Within r²SCAN, Ni2VSi (space group I4/mmm, #139) is found to have a magnetic moment per atom of 0.0 μB/atom.

Within r2SCAN+U, RbPdCrF6 (space group P4_2/mmc, #131) is found to have a magnetic moment per atom of 0.6 μB/atom.

Within r²SCAN, VPdP8 (space group P-31c, #163) is found to have a magnetic moment per atom of 0.1 μB/atom.

Within r²SCAN, CsPd6B2 (space group P-31m, #162) is found to have a magnetic moment per atom of 0.0 μB/atom.

Na2MgMnSe4 (space group C2/m) was studied in r²SCAN, where its magnetic moment per atom equals 0.4 μB/atom.

Within r²SCAN, ZrFe2Co4P4 (space group Amm2, #38) is found to have a magnetic moment per atom of 0.3 μB/atom.

Within r²SCAN, YScRu2Rh2 (space group Imm2) is found to have a magnetic moment per atom of 0.0 μB/atom.

Within r2SCAN+rVV10, LuAgTe2 (space group I4_1/amd, #141) is found to have a magnetic moment per atom of 0.0 μB/atom.